First-principles data

brownmillerite AlMnSr2O5 | SCAN | unit cell volume: 465.8 Å³ | number of atoms in the cell: 36 | volume per atom: 12.94 Å³
Ta2CO [P3m1] | AM05 | cell volume V (Z = 1): 53.42 Å³
ZnCdHgAsI3 [Pm] | PBEsol | volume of the conventional unit cell (7 atoms): 244.9 Å³
monoclinic magnesium zirconium tantalum oxide (MgZrTa2O8) [P2] | MACE-MPA-0 (machine-learned potential) | unit cell volume: 144.6 Å³ | number of formula units Z: 1
scheelite-type sodium perrhenate | WC | unit cell volume: 329.7 Å³ | number of atoms in the cell: 24
orthorhombic Cd5S2Te3 [Imm2] | Stillinger-Weber (force field) | unit-cell volume: 600.9 Å³ | number of formula units Z: 2
CdAlCl4 [R-3] | r²SCAN+D4 | conventional cell volume (hexagonal axes): 995.0 Å³ | number of atoms in the cell: 36
Mg3SSeTe [Imm2] | PBEsol | volume of the unit cell (12 atoms): 324.3 Å³